[r²SCAN+rVV10] CsPt₄Sn₄Sr (space group P4/mmm): total magnetic moment per formula unit = 0.00 μB
[r²SCAN+U+rVV10] Br₅MoTl (space group P1̄): magnetic moment per formula unit = 2.00 μB